{"compound": "spinel AgIn5S8", "system": "Sn atom occupying an In lattice site (Sn_In)", "method": "a hydrogen-like model (on r²SCAN's band mass)", "remark": "a hydrogen-like estimate", "position of the defect's donor level below E_CBM [eV]": 0.01, "deepest defect transition level, from the nearer of the VBM and CBM [eV]": 0.01}
{"compound": "triclinic barium pyrovanadate", "space_group": "P-1", "system": "Pb atom occupying a vanadium lattice site (Pb_V)", "method": "r²SCAN, against HSE06's band edges", "position of the defect's donor level below E_CBM [eV]": 3.83, "acceptor level above the VBM [eV]": 2.12, "deepest defect transition level, from the nearer of the VBM and CBM [eV]": 2.12}
{"compound": "PdGe64", "space_group": "R-3m", "system": "interstitial Cl", "method": "a hydrogen-like model (on r²SCAN's band mass)", "remark": "a hydrogen-like estimate", "position of the defect's donor level below E_CBM [eV]": 0.00, "deepest defect transition level, from the nearer of the VBM and CBM [eV]": 0.00}
{"compound": "tetragonal Ag2ZnSiTe4", "space_group": "I-4", "system": "H in an interstitial position (H_i)", "method": "r²SCAN, against HSE06's band edges", "position of the defect's donor level below E_CBM [eV]": 0.88, "acceptor level above the VBM [eV]": 0.64, "deepest defect transition level, from the nearer of the VBM and CBM [eV]": 0.64, "ΔE_form(H_i, q = +1) at the VBM [eV]": 1.12}
{"compound": "trigonal Ge7S3", "space_group": "P-3", "system": "H in an interstitial position (H_i)", "method": "r²SCAN, against HSE06's band edges", "position of the defect's donor level below E_CBM [eV]": 0.22, "acceptor level above the VBM [eV]": 0.77, "deepest defect transition level, from the nearer of the VBM and CBM [eV]": 0.22, "ΔE_form(H_i, q = +1) at the VBM [eV]": 0.79}
{"compound": "rhombohedral Y3BiO6", "space_group": "R-3", "system": "Ni atom occupying an Y lattice site (Ni_Y)", "method": "r²SCAN, against HSE06's band edges", "position of the defect's donor level below E_CBM [eV]": 2.99, "acceptor level above the VBM [eV]": 0.85, "deepest defect transition level, from the nearer of the VBM and CBM [eV]": 1.67}
{"compound": "LuAP (LuAP)", "system": "Sc in an interstitial position (Sc_i)", "method": "r²SCAN, against HSE06's band edges", "position of the defect's donor level below E_CBM [eV]": 1.41, "acceptor level above the VBM [eV]": 6.34, "deepest defect transition level, from the nearer of the VBM and CBM [eV]": 3.72}
{"compound": "orthorhombic silicon disulfide", "space_group": "Ibam", "system": "B atom occupying a Si lattice site (B_Si)", "method": "r²SCAN+rVV10, against HSE06's band edges", "position of the defect's donor level below E_CBM [eV]": 3.73, "dopant acceptor level above the VBM [eV]": 1.27, "deepest defect transition level, from the nearer of the VBM and CBM [eV]": 1.27}
{"compound": "tetragonal ordered Mg0.5Zn0.5Te", "space_group": "I-42d", "system": "H in an interstitial position (H_i)", "method": "r²SCAN+rVV10, against HSE06's band edges", "position of the defect's donor level below E_CBM [eV]": 1.64, "acceptor level above the VBM [eV]": 1.15, "deepest defect transition level, from the nearer of the VBM and CBM [eV]": 1.15, "ΔE_form(H_i, q = +1) at the VBM [eV]": 0.89}
{"compound": "monoclinic BeGeAsP", "space_group": "Cc", "system": "Mn atom occupying a Ge lattice site (Mn_Ge)", "method": "r²SCAN, against HSE06's band edges", "position of the defect's donor level below E_CBM [eV]": 1.28, "acceptor level above the VBM [eV]": 0.53, "deepest defect transition level, from the nearer of the VBM and CBM [eV]": 0.53}
{"compound": "monoclinic ordered Ta0.5Nb0.5O2", "space_group": "C2/m", "system": "Br in an interstitial position (Br_i)", "method": "r²SCAN, against HSE06's band edges", "position of the defect's donor level below E_CBM [eV]": 0.68, "acceptor level above the VBM [eV]": 0.31, "deepest defect transition level, from the nearer of the VBM and CBM [eV]": 0.31}
{"compound": "orthorhombic copper(I) dicyanamide", "space_group": "Cmcm", "system": "Cd in an interstitial position (Cd_i)", "method": "r²SCAN+rVV10, against HSE06's band edges", "position of the defect's donor level below E_CBM [eV]": 1.61, "deepest defect transition level, from the nearer of the VBM and CBM [eV]": 1.61}
{"compound": "ZnH2C4O4", "space_group": "C2/c", "system": "Cu on Zn's site", "method": "r²SCAN, against HSE06's band edges", "position of the defect's donor level below E_CBM [eV]": 4.12, "acceptor level above the VBM [eV]": 3.61, "deepest defect transition level, from the nearer of the VBM and CBM [eV]": 1.07, "peak emission energy Eem of the defect [eV]": 3.03, "classical barrier for nonradiative carrier capture [eV]": 3.96}
{"compound": "monoclinic Ir3Si5", "space_group": "P2_1/c", "system": "Br in an interstitial position (Br_i)", "method": "a hydrogen-like model (on r²SCAN's band mass)", "remark": "a hydrogen-like estimate", "position of the defect's donor level below E_CBM [eV]": 0.03}
{"compound": "scheelite-type scandium vanadate", "system": "native vanadium interstitial", "method": "r²SCAN, against HSE06's band edges", "position of the defect's donor level below E_CBM [eV]": 1.12, "deepest defect transition level, from the nearer of the VBM and CBM [eV]": 1.82}
{"compound": "In3AlAs4", "space_group": "P-43m", "system": "interstitial Ag", "method": "a hydrogen-like model (on r²SCAN+rVV10's band mass)", "remark": "a hydrogen-like estimate", "position of the defect's donor level below E_CBM [eV]": 0.01, "deepest defect transition level, from the nearer of the VBM and CBM [eV]": 0.01}